Simulation summary

AgPdSc2 in P4/mmm, No. 123
functional: r²SCAN
Sc 3d electron count per atom (filled states): 1.8
occupied Sc 3d band center relative to the Fermi level: -2.05 eV
Pd 4d electron count per atom (filled states): 9.3
occupied Pd 4d band center relative to the Fermi level: -3.71 eV
Ag 4d electron count per atom (filled states): 9.7
occupied Ag 4d band center relative to the Fermi level: -5.34 eV

GaPt6Zn3 in P21/m, No. 11
functional: r²SCAN
Pt 5d electron count per atom (filled states): 9.2
occupied Pt 5d band center relative to the Fermi level: -3.35 eV
Zn 3d electron count per atom (filled states): 10
occupied Zn 3d band center relative to the Fermi level: -7.33 eV
Ga 4s electron count per atom (filled states): 1.2
occupied Ga 4s band center relative to the Fermi level: -7.47 eV

Ag9Mg2Zn in P4/mmm, No. 123
functional: r²SCAN
Ag 4d electron count per atom (filled states): 9.9
occupied Ag 4d band center relative to the Fermi level: -5.07 eV
Zn 3d electron count per atom (filled states): 10
occupied Zn 3d band center relative to the Fermi level: -7.69 eV

Ba4I2SeTe in P2/m, No. 10
functional: r2SCAN+rVV10
Ba 5p electron count per atom (filled states): 6.0
occupied Ba 5p band center relative to the Fermi level: -15.02 eV
Te 5s electron count per atom (filled states): 1.8
occupied Te 5s band center relative to the Fermi level: -11.83 eV
Te 5p electron count per atom (filled states): 5.4
occupied Te 5p band center relative to the Fermi level: -3.61 eV

Al6Au12Mg in R-3, No. 148
functional: r²SCAN
Au 5d electron count per atom (filled states): 9.7
occupied Au 5d band center relative to the Fermi level: -5.11 eV
Al 3p electron count per atom (filled states): 2.4
occupied Al 3p band center relative to the Fermi level: -4.34 eV

CrZn6 in Fm-3m, No. 225
functional: r²SCAN
Cr 3d electron count per atom (filled states): 5.6
occupied Cr 3d band center relative to the Fermi level: -1.79 eV
Zn 3d electron count per atom (filled states): 10
occupied Zn 3d band center relative to the Fermi level: -7.55 eV

C8H15NO2 in P-1
functional: r2SCAN+rVV10
C 2p electron count per atom (filled states): 2.9
band center ε_2p − E_VBM of occupied C states: -4.30 eV
H 1s electron count per atom (filled states): 0.7
band center ε_1s − E_VBM of occupied H states: -4.84 eV
O 2p electron count per atom (filled states): 4.7
band center ε_2p − E_VBM of occupied O states: -2.36 eV

Ag3Br2Cl6Tl in C2/m, No. 12
functional: r2SCAN+rVV10
Tl 6s electron count per atom (filled states): 1.1
occupied Tl 6s band center relative to the Fermi level: -6.79 eV
Tl 6p electron count per atom (filled states): 1.3
Ag 4d electron count per atom (filled states): 9.7
occupied Ag 4d band center relative to the Fermi level: -3.07 eV
Br 4p electron count per atom (filled states): 5.4

AgAl4Ca2Ga3 in P-4m2, No. 115
functional: r²SCAN
Ag 4d electron count per atom (filled states): 9.7
occupied Ag 4d band center relative to the Fermi level: -5.69 eV
Ga 4s electron count per atom (filled states): 1.1
occupied Ga 4s band center relative to the Fermi level: -7.04 eV
Ga 4p electron count per atom (filled states): 2.7
occupied Ga 4p band center relative to the Fermi level: -3.15 eV

F12Fr2Mo3Tl in R-3m, No. 166
functional: r2SCAN+U
F 2p electron count per atom (filled states): 5.6
band center ε_2p − E_VBM of occupied F states: -4.61 eV

In2NiTi6 in P-62m, No. 189
functional: r²SCAN
Ti 3d electron count per atom (filled states): 2.9
occupied Ti 3d band center relative to the Fermi level: -1.17 eV
Ni 3d electron count per atom (filled states): 8.7
occupied Ni 3d band center relative to the Fermi level: -2.86 eV
In 5s electron count per atom (filled states): 1.2
occupied In 5s band center relative to the Fermi level: -5.87 eV

CsNiPu2Se4 in Cmcm, No. 63
functional: r2SCAN+rVV10
Cs 5p electron count per atom (filled states): 6.0
occupied Cs 5p band center relative to the Fermi level: -8.89 eV
Ni 3d electron count per atom (filled states): 8.7
occupied Ni 3d band center relative to the Fermi level: -1.87 eV
Pu 6d electron count per atom (filled states): 2.1
Pu 5f electron count per atom (filled states): 5.4

Na3La2PuTe6 in C2/m
functional: r2SCAN+rVV10
Te 5s electron count per atom (filled states): 1.7
band center ε_5s − E_VBM of occupied Te states: -10.07 eV
Te 5p electron count per atom (filled states): 4.7
band center ε_5p − E_VBM of occupied Te states: -1.67 eV

Cl8Cs2Hg2Pd in C2/m, No. 12
functional: r2SCAN+rVV10
Cs 5p electron count per atom (filled states): 6.0
band center ε_5p − E_VBM of occupied Cs states: -6.56 eV
Hg 5d electron count per atom (filled states): 9.9
band center ε_5d − E_VBM of occupied Hg states: -6.06 eV
Pd 4d electron count per atom (filled states): 8.8
band center ε_4d − E_VBM of occupied Pd states: -1.33 eV

As2GePd7 in I4/mmm, No. 139
functional: r²SCAN
Pd 4d electron count per atom (filled states): 9.2
occupied Pd 4d band center relative to the Fermi level: -3.40 eV
Ge 4s electron count per atom (filled states): 1.5
occupied Ge 4s band center relative to the Fermi level: -8.92 eV
Ge 4p electron count per atom (filled states): 2.6
occupied Ge 4p band center relative to the Fermi level: -4.41 eV

CdSe4SiTl2 in I-42m, No. 121
functional: r2SCAN+rVV10
Tl 6s electron count per atom (filled states): 1.8
band center ε_6s − E_VBM of occupied Tl states: -4.49 eV
Tl 6p electron count per atom (filled states): 1.1
Cd 4d electron count per atom (filled states): 10
band center ε_4d − E_VBM of occupied Cd states: -8.32 eV
Si 3p electron count per atom (filled states): 2.3

BaGa2Sn in Pnma, No. 62
functional: r²SCAN
Ba 5p electron count per atom (filled states): 5.9
occupied Ba 5p band center relative to the Fermi level: -13.92 eV
Ga 4s electron count per atom (filled states): 1.2
occupied Ga 4s band center relative to the Fermi level: -6.34 eV
Ga 4p electron count per atom (filled states): 2.4
occupied Ga 4p band center relative to the Fermi level: -3.01 eV

Ag2Al3Y2 in C2/m, No. 12
functional: r²SCAN
Y 4d electron count per atom (filled states): 2.1
occupied Y 4d band center relative to the Fermi level: -1.85 eV
Ag 4d electron count per atom (filled states): 9.7
occupied Ag 4d band center relative to the Fermi level: -5.57 eV
Al 3p electron count per atom (filled states): 2.5
occupied Al 3p band center relative to the Fermi level: -2.71 eV

Ni2PdY4 in I-42d, No. 122
functional: r²SCAN
Y 4d electron count per atom (filled states): 2.1
occupied Y 4d band center relative to the Fermi level: -2.04 eV
Ni 3d electron count per atom (filled states): 8.9
occupied Ni 3d band center relative to the Fermi level: -2.00 eV
Pd 4d electron count per atom (filled states): 9.3
occupied Pd 4d band center relative to the Fermi level: -3.76 eV

O3RuTl in R-3, No. 148
functional: r2SCAN+rVV10
Tl 6s electron count per atom (filled states): 1.7
band center ε_6s − E_VBM of occupied Tl states: -3.97 eV
Tl 6p electron count per atom (filled states): 0.7
band center ε_6p − E_VBM of occupied Tl states: -3.92 eV
Ru 4d electron count per atom (filled states): 5.6
band center ε_4d − E_VBM of occupied Ru states: -4.58 eV

Ba3CuPtO6 in C2/c
functional: r2SCAN+U
Ba 5p electron count per atom (filled states): 5.8
band center ε_5p − E_VBM of occupied Ba states: -11.48 eV
Cu 3d electron count per atom (filled states): 9.2
band center ε_3d − E_VBM of occupied Cu states: -4.05 eV
Pt 5d electron count per atom (filled states): 7.7
band center ε_5d − E_VBM of occupied Pt states: -3.62 eV

Ho5Ir4Si10 in P4/mbm, No. 127
functional: r²SCAN
Ho 5d electron count per atom (filled states): 2.3
occupied Ho 5d band center relative to the Fermi level: -3.10 eV
Ir 5d electron count per atom (filled states): 8.1
occupied Ir 5d band center relative to the Fermi level: -3.63 eV
Si 3p electron count per atom (filled states): 2.8
occupied Si 3p band center relative to the Fermi level: -3.58 eV

PdPt4B in C2/c
functional: r²SCAN
Pd 4d electron count per atom (filled states): 9.3
occupied Pd 4d band center relative to the Fermi level: -2.42 eV
Pt 5d electron count per atom (filled states): 8.9
occupied Pt 5d band center relative to the Fermi level: -3.41 eV
B 2p electron count per atom (filled states): 2.4
occupied B 2p band center relative to the Fermi level: -5.66 eV

CoIr in C2/m
functional: r²SCAN
Co 3d electron count per atom (filled states): 7.7
occupied Co 3d band center relative to the Fermi level: -2.68 eV
Ir 5d electron count per atom (filled states): 7.9
occupied Ir 5d band center relative to the Fermi level: -3.78 eV